Simulation summary

Calculations on VMoPt₄ in Pmmm, No. 47 with DFT-PBEsol yield a V/N of 14.5 Å3/atom.